First-principles data

DFT (r2SCAN) run on CrMgSi in P4/nmm finished: reflectivity at 58.4 nm (TDDFT) = 4 %, reflectivity at 30.4 nm (TDDFT) = 0.02 %, attenuation length at a wavelength of 58.4 nm from time-dependent DFT = 36.1 nm, attenuation length at a wavelength of 30.4 nm from time-dependent DFT = 116.2 nm